Al₃InPSb₃ (Pmm2) by SOGGA11 (remark: doubtful: the gap is so narrow that the bands may be inverted) → hole eff. mass (directional harmonic avg.) 0.159 m_0
AuLa₂ (Pnma), (001) face, La termination above LaAu by r2SCAN → WF 2.58 eV
AuBa₂P, film with its surfaces parallel to the (110) planes, thickness: approx. 8 Å, indexing: ordered cell, substitution: Bi for outermost P by r2SCAN → electron affinity (EA) 2.96 eV
Y₂NBrF (P3̄m1) by r2SCAN+D4 → crystal density 5.35 g cm⁻³, E_hull (compound itself excluded from the hull) 51 meV atom⁻¹, D(E_F) 0.27 per eV per atom
GeSe₂ (Ibam) by r2SCAN + spin-orbit coupling (remark: The undoped crystal's own electrons and holes change the coefficient by 10 μV/K or more up to 10¹⁸ per cm³ at 900 K, and the second set's often at heavier doping and lower temperature too. Those values hang on the gap, and on giving electrons and holes the same relaxation time. r2SCAN usually makes a gap too narrow. HSE06 gives these bands a gap of 1.71 eV) → Seebeck coefficient α at 600 K without doping -491 uV/K, Seebeck coefficient α at 900 K without doping -377 uV/K
CoPbRb₂O₄ (I4̄) by HSE06 → calculated energy band gap 1.15 eV
cubic CaF₂(110) covered by CsCl-type TmTl(110) by r2SCAN+rVV10 with HSE06 band edges (remark: this method failed a lab check: a barrier's change between two metals on one substrate; 4f levels left out) → n-type SBH 1.33 eV, p-type SBH 8.16 eV
PtTmSb (F4̄3m), As dopant on a Sb site (As_Sb), at the allowed chemical potentials that minimize its formation energy by r2SCAN with HSE06 band edges → formation energy (E_F = E_g/2) 0.36 eV
CaNb2O6 (Pbcn), on the r2SCAN structure by HSE06 with spin-orbit coupling → calculated smallest direct gap 5.42 eV
TiBN₂ (Pca2₁) by r2SCAN → crystal density 4.62 g cm⁻³, E_hull (compound itself excluded from the hull) 111 meV atom⁻¹, cohesive energy 6.66 eV/atom, D(E_F) 0.22 per eV per atom
double perovskite NbNdBa₂O₆ by r2SCAN shifted to the HSE06 gap (remark: 4f levels left out) → threshold energy for direct absorption of 1 per micrometer 4.78 eV, calculated optical absorption onset relative to E_g 0.22 eV, threshold energy for direct absorption of 10 per micrometer 4.97 eV, direct optical absorption coefficient α at λ = 589 nm 0.00 per μm, η_max of an ideal 0.5 μm thick solar cell (direct transitions only) 0.0 %
Ag₂Y₃KSe₆ (C2/m) by r2SCAN+rVV10 → potassium electric field gradient (V_zz) 1.38 ×10²¹ V/m², η_Q(K) 0.43, absolute value of eQV_zz/h at the potassium nucleus 2.01 MHz, frequency of the uppermost K NQR line 1.04 MHz, silver electric field gradient (V_zz) 1.76 ×10²¹ V/m², η_Q(Ag) 0.01
P3221 SiO2(10-10) on P-3m1 Tm2O2S(01-11) by r2SCAN+rVV10 → minimum atom–atom distance between film and substrate 1.63 Å
Y2CuO4 (Cmce) by r2SCAN+U → net magnetic moment μ 0.00 Bohr magnetons per atom
CrNbN (P4/nmm) by SevenNet-0 (machine-learned potential) → frequency of the lowest Γ-point optical mode (negative values denote imaginary frequencies) 76.10 cm-1
Pt₉Pd (P6̄m2) by r2SCAN → heat of formation 0.01 eV/atom
RhBiTe (P2₁3) by r2SCAN → shortest Rh–Te distance 2.68 Å, shortest Bi–Rh distance 2.75 Å
V3S (I-42m), (110) surface, ending in V over 2 V by r2SCAN → isotropic part of the surface stress tensor (positive for tension) -0.9 N/m
MgLiRbS₂ (I4̄m2) by TM → heat of formation -1.46 eV/atom
Ge5Si11 (P1), In on Ge's site, site 1a at 0.49 0.43 0.69 by HSE06 → E(0/1-) - E_VBM 0.03 eV, E_CBM - E(0/1-) 1.05 eV
Sr₄Ba₂As₃O₂ (I4/mmm) by r2SCAN+rVV10 → shortest Sr–O distance 2.50 Å, shortest Ba–O distance 2.51 Å, shortest Sr–As distance 3.20 Å
Ta₂Zn₂O₇ (C2/c), electrons as charge carriers by r2SCAN + spin-orbit coupling → Seebeck coefficient α for a doping density of 1e+18/cm³ at 300 K -594 uV/K, Seebeck coefficient α for a doping density of 1e+19/cm³ at 300 K -397 uV/K, Seebeck coefficient α for a doping density of 1e+20/cm³ at 300 K -206 uV/K, Seebeck coefficient α for a doping density of 1e+21/cm³ at 300 K -56 uV/K
ScYSe (P4/nmm), -0.8% (001) biaxial strain by LDA → average DOS within approximately ±0.2 eV of the Fermi level 0.826 states/eV per atom
Zn2Ti3O8 (P63mc) by r2SCAN (remark: signs depend on the cell's orientation) → second harmonic generation (SHG) coefficient d33 4.38 pm/V, second harmonic generation (SHG) coefficient d31 -2.26 pm/V
cinnabar (HgS) (P3₂21) by PET-OMat-S+D3(BJ) (machine-learned potential) (remark: doubtful) → directionally averaged lattice thermal conductivity κ_L at 300 K 1.015 W/m-K, phonon thermal conductivity κ_ph in the plane normal to c at 300 K 0.890 W/m-K, κ_L along the c axis at 300 K 1.265 W/m-K, lattice thermal conductivity (κ_xx + κ_yy + κ_zz)/3 at 300 K with one isotope per element 1.018 W/m-K
K3MnH5 (I4/mcm) by r2SCAN and HSE06 → frequency of the highest polar LO mode 1459 cm-1
InP, C migration by the interstitial mechanism, zinc-blende, charge +2 by RPA+ on HSE06's orbitals → migration energy E_m for 3D transport 1.32 eV
Ag₅YCl₈ (I4̄) by HSE06 → calculated smallest direct gap 3.56 eV, calculated band gap including spin-orbit coupling 3.28 eV
orthorhombic perovskite GaLaO₃ by r2SCAN → lattice thermal conductivity along the a axis at 600 K from the Boltzmann transport equation with r2SCAN 2.74 W/m-K, lattice thermal conductivity along the b axis at 600 K (BTE, r2SCAN) 2.25 W/m-K, c-axis κ_lat at 600 K from first-principles Boltzmann transport (r²SCAN) 2.90 W/m-K, phonon MFP at 50% of cumulative κ_L at 600 K from the Boltzmann transport equation with r2SCAN 8.5 nm, average LTC at 600 K excluding isotope scattering, from r2SCAN Boltzmann transport calculations 2.64 W/m-K, 4-phonon to total scattering rate ratio for heat-carrying modes (phonon BTE, r2SCAN, 600 K) 15.0 %
LiHF₂ (R3̄m) by SCAN+rVV10 → volume 8.0 Å³/atom
Cu₂NiBa₃ (Cmcm), (010) face, without spin polarization by r2SCAN → E_surf 0.19 J/m^2
Zr3Fe4Ge2Si2 (Immm) by r2SCAN → g(E_F) 0.51 per eV per atom